Simulation summary

With DFT (r2SCAN), we obtain for SrGaNpO6 [P-31c] an electron density of states mass of 21 m_e, an effective density of conduction states at 300 K of 2.4e+21 per cm³, a distance to the next conduction band of 0.00 eV, a hole mass of 6.9 m_e, a hole density of states mass of 6.8 m_e and an effective density of valence states at 300 K of 4.4e+20 per cm³.

With r2SCAN+rVV10, we obtain for KSeBr₃ [P2₁/m] an electron density of states mass of 5.4 m_e, an effective density of conduction states at 300 K of 3.2e+20 per cm³, a distance to the next conduction band of 0.02 eV, a hole mass of 3.4 m_e, a hole density of states mass of 4.8 m_e and an effective density of valence states at 300 K of 2.7e+20 per cm³.

With r2SCAN+rVV10, we obtain for KYHgS₃ [Cmcm] an electron density of states mass of 0.36 m_e, an effective density of conduction states at 300 K of 5.4e+18 per cm³, a distance to the next conduction band of 0.89 eV, a hole mass of 1.2 m_e, a hole density of states mass of 1.6 m_e and an effective density of valence states at 300 K of 5.2e+19 per cm³.

With DFT (r2SCAN), we obtain for TlCd3(CO3)4 [R32] an electron density of states mass of 7.8 m_e, an effective density of conduction states at 300 K of 5.4e+20 per cm³, a distance to the next conduction band of its spin of 3.17 eV, a hole mass of 3.9 m_e, a hole density of states mass of 9.7 m_e and an effective density of valence states at 300 K of 7.6e+20 per cm³.

With r2SCAN+rVV10, we obtain for C₄H₇N₃O₂S [P2/c] an electron density of states mass of 6.3 m_e, an effective density of conduction states at 300 K of 4e+20 per cm³, a distance to the next conduction band of 0.00 eV, a hole mass of 8.0 m_e, a hole density of states mass of 11 m_e and an effective density of valence states at 300 K of 9e+20 per cm³.

Calculations on InP5 [Pmc21] with r2SCAN+rVV10 yield an electron density of states mass of 0.84 m_e, an effective density of conduction states at 300 K of 1.9e+19 per cm³, a distance to the next conduction band of 0.23 eV, a hole mass of 0.76 m_e, a hole density of states mass of 1.6 m_e and an effective density of valence states at 300 K of 4.9e+19 per cm³.

With r2SCAN+rVV10, we obtain for Cs₂CeCl₈ [C2/m] an electron density of states mass of 35 m_e, an effective density of conduction states at 300 K of 5.2e+21 per cm³, a distance to the next conduction band of 0.15 eV, a hole mass of 8.0 m_e, a hole density of states mass of 14 m_e and an effective density of valence states at 300 K of 1.3e+21 per cm³.

With r2SCAN+U+rVV10, we obtain for KNaFe₂Cl₈ [C2/m] an electron density of states mass of 23 m_e, an effective density of conduction states at 300 K of 2.7e+21 per cm³, a distance to the next conduction band of its spin of 0.00 eV, a hole mass of 6.8 m_e, a hole density of states mass of 6.5 m_e and an effective density of valence states at 300 K of 4.1e+20 per cm³.

Calculations on Rb₃BiPa₂O₉ [P-3m1] with DFT (r2SCAN) yield an electron density of states mass of 10 m_e, an effective density of conduction states at 300 K of 8.5e+20 per cm³, a distance to the next conduction band of 1.36 eV, a hole mass of 1.3 m_e, a hole density of states mass of 2.8 m_e and an effective density of valence states at 300 K of 1.1e+20 per cm³.

Calculations on Ti₂Pt₂SnSi [Pm] with DFT (r2SCAN) yield an electron density of states mass of 1.4 m_e, an effective density of conduction states at 300 K of 4.4e+19 per cm³, a distance to the next conduction band of 0.00 eV, a hole mass of 1.4 m_e, a hole density of states mass of 3.3 m_e and an effective density of valence states at 300 K of 1.5e+20 per cm³.

With r2SCAN+rVV10, we obtain for Rb3K3MgCl8 [R-3m] an electron density of states mass of 0.51 m_e, an effective density of conduction states at 300 K of 9.1e+18 per cm³, a distance to the next conduction band of 1.61 eV, a hole mass of 6.2 m_e, a hole density of states mass of 14 m_e and an effective density of valence states at 300 K of 1.3e+21 per cm³.

With r2SCAN+rVV10, we obtain for C₁₅H₁₀ClFO₂S [P-1] an electron density of states mass of 7.6 m_e, an effective density of conduction states at 300 K of 5.2e+20 per cm³, a distance to the next conduction band of 0.04 eV, a hole mass of 3.6 m_e, a hole density of states mass of 3.2 m_e and an effective density of valence states at 300 K of 1.5e+20 per cm³.

With r2SCAN+rVV10, we obtain for C4H3NO4S4 [P21/c] an electron density of states mass of 8.2 m_e, an effective density of conduction states at 300 K of 5.9e+20 per cm³, a distance to the next conduction band of 0.00 eV, a hole mass of 3.1 m_e, a hole density of states mass of 4.7 m_e and an effective density of valence states at 300 K of 2.5e+20 per cm³.

Calculations on NaLiReBr6 [P-31c] with r2SCAN+rVV10 yield an electron density of states mass of 7.4 m_e, an effective density of conduction states at 300 K of 5e+20 per cm³, a distance to the next conduction band of its spin of 0.00 eV, a hole mass of 5.3 m_e, a hole density of states mass of 5.2 m_e and an effective density of valence states at 300 K of 3e+20 per cm³.

With DFT (r2SCAN), we obtain for NaAlP2S6 [Fdd2] an electron density of states mass of 1.4 m_e, an effective density of conduction states at 300 K of 4.3e+19 per cm³, a distance to the next conduction band of 0.69 eV, a hole mass of 3.7 m_e, a hole density of states mass of 8.1 m_e and an effective density of valence states at 300 K of 5.8e+20 per cm³.

Calculations on Na₂PbNpF₈ [Pmmm] with DFT (r2SCAN) yield an electron density of states mass of 11 m_e, an effective density of conduction states at 300 K of 8.7e+20 per cm³, a distance to the next conduction band of its spin of 0.00 eV, a distance to the conduction bottom of the other spin of 0.86 eV, a hole mass of 24 m_e and a hole density of states mass of 12 m_e.

With r2SCAN+rVV10, we obtain for C₁₄H₁₆N₂O₂S [P-1] an electron density of states mass of 5.7 m_e, an effective density of conduction states at 300 K of 3.4e+20 per cm³, a distance to the next conduction band of 0.07 eV, a hole mass of 14 m_e, a hole density of states mass of 9.6 m_e and an effective density of valence states at 300 K of 7.5e+20 per cm³.

Calculations on Pm₄N₂S₃ [C2/m] with DFT (r2SCAN) yield an electron density of states mass of 2.0 m_e, an effective density of conduction states at 300 K of 7.2e+19 per cm³, a distance to the next conduction band of 1.07 eV, a hole mass of 0.87 m_e, a hole density of states mass of 1.2 m_e and an effective density of valence states at 300 K of 3.4e+19 per cm³.

Calculations on C₈H₁₀Br₂N₆O₂Zn [P-1] with r2SCAN+rVV10 yield an electron density of states mass of 9.1 m_e, an effective density of conduction states at 300 K of 6.9e+20 per cm³, a distance to the next conduction band of 0.00 eV, a hole mass of 10 m_e, a hole density of states mass of 8.2 m_e and an effective density of valence states at 300 K of 5.9e+20 per cm³.

With r2SCAN+rVV10, we obtain for C₈H₁₂CdCl₂N₆O₆ [P-1] an electron density of states mass of 12 m_e, an effective density of conduction states at 300 K of 1.1e+21 per cm³, a distance to the next conduction band of 0.00 eV, a hole mass of 8.4 m_e, a hole density of states mass of 11 m_e and an effective density of valence states at 300 K of 9.4e+20 per cm³.

With r2SCAN+U, we obtain for Sr₂Co(PO₄)₂ [P2₁/c] an electron density of states mass of 23 m_e, an effective density of conduction states at 300 K of 2.7e+21 per cm³, a distance to the next conduction band of its spin of 0.00 eV, a distance to the conduction bottom of the other spin of 0.01 eV, a hole density of states mass of 14 m_e and an effective density of valence states at 300 K of 1.3e+21 per cm³.

Calculations on Ra2ScOsO6 [Fm-3m] with DFT (r2SCAN) yield an electron density of states mass of 1.3 m_e, an effective density of conduction states at 300 K of 3.6e+19 per cm³, a distance to the next conduction band of its spin of 0.64 eV, a hole mass of 2.4 m_e, a hole density of states mass of 3.5 m_e and an effective density of valence states at 300 K of 1.7e+20 per cm³.

With DFT (r2SCAN), we obtain for Na₃UNp₂S₆ [C2/m] an electron density of states mass of 1.3 m_e, an effective density of conduction states at 300 K of 3.8e+19 per cm³, a distance to the next conduction band of its spin of 0.13 eV, a hole mass of 4.1 m_e, a hole density of states mass of 8.0 m_e and an effective density of valence states at 300 K of 5.6e+20 per cm³.

With DFT (r2SCAN), we obtain for YCu2O4 [C2/c] an electron density of states mass of 1.6 m_e, an effective density of conduction states at 300 K of 4.9e+19 per cm³, a distance to the next conduction band of its spin of 0.49 eV, a hole mass of 5.2 m_e, a hole density of states mass of 7.5 m_e and an effective density of valence states at 300 K of 5.2e+20 per cm³.